{"formula": "C10H2CuF12O4", "sg": "P-1", "xc": "HSE06+D3(BJ)", "net magnetic moment [μB/formula unit]": 1.00}
{"formula": "NaSrCo2F7", "sg": "Imma", "xc": "DFT (r2SCAN)", "net moment per formula unit [μB]": 0.00}
{"formula": "cubic intermetallic MnPt₁₅", "sg": "Pm-3m, No. 221", "xc": "vdW-DF2", "remark": "another spin order may be lower", "net magnetic moment [μB per formula unit]": 3.50}
{"formula": "tetragonal Mg₈MoSn₇Sb₁₆ (magnesium molybdenum tin antimonide)", "sg": "P-4, No. 81", "xc": "r2SCAN+rVV10", "remark": "the magnetic order is undecided", "net magnetic moment [μB per formula unit]": 2.00}
{"formula": "tetragonal lithium tungsten oxide", "sg": "I-4, No. 82", "xc": "DFT (r2SCAN)", "net moment [μB/formula unit]": 0.00}
{"formula": "trigonal BeB₂H₂", "sg": "P-3m1, No. 164", "xc": "DFT-PBE", "total magnetic moment per formula unit [μB]": 0.00}
{"formula": "monoclinic VTcCl₆ (vanadium technetium chloride)", "sg": "C2, No. 5", "xc": "r2SCAN+rVV10", "net magnetic moment [μB per formula unit]": 0.00}
{"formula": "AgNbO3", "sg": "Pmc21", "xc": "DFT (r2SCAN)", "net moment m per formula unit [Bohr magnetons]": 0.00}
{"formula": "Sc2Mn2CoNi3", "sg": "Fmmm", "xc": "hybrid DFT (HSE06)", "remark": "another spin order may be lower", "total spin moment per formula unit [μB]": 10.18}
{"formula": "trigonal Zr₈O₂N₇", "sg": "P3m1, No. 156", "xc": "DFT (r2SCAN)", "magnetic moment per formula unit [μB]": 0.00}
{"formula": "tetragonal BaHfN₂ (barium hafnium nitride)", "sg": "P4/nmm, No. 129", "xc": "hybrid DFT (HSE06)", "net magnetic moment [μB per formula unit]": 0.00}
{"formula": "tetragonal TiKON", "sg": "P4/nmm, No. 129", "xc": "DFT (r2SCAN)", "net moment [μB/formula unit]": 0.00}
{"formula": "rhombohedral Ni₇BeC₃₂O₃₂", "sg": "R3, No. 146", "xc": "r2SCAN+rVV10", "net moment [μB/formula unit]": 0.00}
{"formula": "cubic LiMn₂Se₄ (lithium manganese selenide)", "sg": "Fd-3m, No. 227", "xc": "DFT (LDA)", "remark": "another spin order may be lower", "magnetic moment [μB per formula unit]": 6.26}
{"formula": "triclinic Sc₂Ti₆WN₉ (scandium titanium tungsten nitride)", "sg": "P1, No. 1", "xc": "DFT (r2SCAN)", "net magnetic moment [μB/formula unit]": 0.00}
{"formula": "monoclinic TiCaGeO₅", "sg": "C2/c, No. 15", "xc": "r2SCAN+U", "magnetic moment [μB per formula unit]": 0.00}
{"formula": "Li2Ag3FeF8", "sg": "R-3m", "xc": "DFT (r2SCAN)", "remark": "another spin order may be lower", "total magnetic moment [μB per formula unit]": 5.00}
{"formula": "hexagonal Li₄AlB₆ (lithium aluminum boride)", "sg": "P-6m2, No. 187", "xc": "DFT (r2SCAN)", "net moment m per formula unit [Bohr magnetons]": 0.00}
{"formula": "monoclinic lanthanum chloromolybdate", "sg": "P2₁/c, No. 14", "xc": "DFT (r2SCAN)", "total magnetic moment [μB/formula unit]": 0.00}
{"formula": "AlB2-type MnB2", "sg": "P6/mmm", "xc": "SCAN", "net magnetic moment [μB per formula unit]": 0.00}
{"formula": "orthorhombic Y₄Rh₄Si₇ (yttrium rhodium silicide)", "sg": "Pmma, No. 51", "xc": "DFT (r2SCAN)", "magnetic moment [μB per formula unit]": 0.00}
{"formula": "NaBiTi2O6", "sg": "Pm", "xc": "DFT-PBEsol", "magnetic moment [μB per formula unit]": 0.00}
{"formula": "cubic Na₂TlAs (sodium thallium arsenide)", "sg": "Fm-3m, No. 225", "xc": "DFT (r2SCAN)", "magnetic moment [μB/formula unit]": 0.00}
{"formula": "hexagonal intermetallic AlCo", "sg": "P-6m2, No. 187", "xc": "DFT-PBEsol", "remark": "another spin order may be lower", "net magnetic moment [μB/formula unit]": 0.58}